Simulation summary

| formula | space group | system | functional | remark | result |
|---|---|---|---|---|---|
| GdAuAl4Ge2 | R-3m | - | r²SCAN | - | ε1 at 633 nm 13; ε″(633 nm) 18 |
| C18H34CoN4O14 | P-1, no. 2 | - | r2SCAN+rVV10 | - | Pugh ratio (K/G) 2.38; longitudinal speed of sound 4.17 km s⁻¹; transverse sound velocity 2.17 km s⁻¹; average sound velocity 2.42 km s⁻¹; Debye temp. 351 K; glass limit of κ_lat 1.1 W m⁻¹ K⁻¹ |
| ScV6Ga6 | Immm, no. 71 | - | r²SCAN | - | D(EF) 0.56 per eV per atom |
| bixbyite indium oxide | - | vacancy–C complex (V(O)–C(O)) | HSE06 | C_O–v_O(+6) may not be converged | metastable (7+/6+) thermodynamic transition level above the valence band edge 0.73 eV; metastable (7+/6+) thermodynamic transition level below the conduction band edge 1.87 eV; metastable (6+/5+) thermodynamic transition level above the valence band edge 1.65 eV; metastable (6+/5+) thermodynamic transition level below the conduction band edge 0.96 eV |
| Ta5Fe | P4/mmm, no. 123 | (100) biaxial strain, ε = -2.4% | PET-OMat-S (machine-learned potential) | - | lowest optical phonon frequency at Γ (imaginary shown as negative) 51.01 cm-1 |
| MoZn2(10-10) | P63/mmc, no. 194 | - | PBEsol | - | surface formation energy 2.1 J m⁻² |
| ScNi2Sb(11-20) | P63/mmc, no. 194 | 10.5 Å thick | HSE06 | - | calculated band gap Eg 0.0 eV |
| Zr3Fe7B2 | R-3m, no. 166 | - | r²SCAN | - | magnetic moment 0.0 μ_B/atom |